Calculated properties

## TmB2C2 [P4/mbm, No. 127]
DFT-r2SCAN results
bulk modulus K: 194 GPa

## Ga4PdCr6 [P4/mmm, No. 123]
DFT-PBEsol results
bulk modulus K: 184 GPa

## Th3(BO3)4 [I-43d]
DFT-r2SCAN results
bulk modulus K: 98 GPa

## VNiB [Pnma]
DFT-r2SCAN results
bulk modulus K: 280 GPa

## Rh4Sr2GeAs3 [P-4m2, No. 115]
DFT-r2SCAN results
bulk modulus K: 120 GPa

## NiAu2Ba [R-3m, No. 166]
DFT-PBEsol results
bulk modulus K: 64 GPa

## TiSb3(PO4)6 [R3]
r2SCAN+U results
bulk modulus K: 55 GPa

## HfCuAu [I4mm]
DFT-r2SCAN results
bulk modulus K: 160 GPa

## ordered Ge0.875Si0.125 [Pm, No. 6]
DFT-r2SCAN results
bulk modulus K: 71 GPa

## InPbTe2 [R-3m, No. 166]
r2SCAN+rVV10 results
bulk modulus K: 46 GPa

## PtPd2Ta [I4/mmm, No. 139]
DFT-r2SCAN results
bulk modulus K: 248 GPa

## CrPdTe2 [P-3m1, No. 164]
DFT-r2SCAN results
bulk modulus K: 79 GPa

## AlSrLiF6 (LiSAF)
DFT (LDA) results
bulk modulus K: 73 GPa

## AgCaF4 [I41/a, No. 88]
DFT-r2SCAN results
bulk modulus K: 67 GPa

## MnGa2S4 [I-4]
DFT-r2SCAN results
bulk modulus K: 44 GPa

## La6InBi [P4/mmm]
DFT-r2SCAN results
bulk modulus K: 40 GPa

## Al4Au4Mg3 [Immm, No. 71]
DFT-r2SCAN results
bulk modulus K: 95 GPa

## Pd3Te8 [R-3, No. 148]
r2SCAN+rVV10 results
bulk modulus K: 71 GPa

## AlCuF6 [P-3, No. 147]
SevenNet-l3i5 (machine-learned potential) results
bulk modulus K: 35 GPa

## MnCoGa [I4mm]
DFT-r2SCAN results
bulk modulus K: 157 GPa

## TaNi2YO6 [R3, No. 146]
DFT-HSE06 results
bulk modulus K: 169 GPa

## TlBe5Hf3 [R-3m, No. 166]
r2SCAN+rVV10 results
bulk modulus K: 105 GPa

## Sn3Ti16CuO40 [P1, No. 1]
DFT-r2SCAN results
bulk modulus K: 199 GPa

## BaCaZn2Bi2H2 [Pm], 1 + 1 superlattice
PET-OMAD-S+D3(BJ) (machine-learned potential) results
bulk modulus K: 47 GPa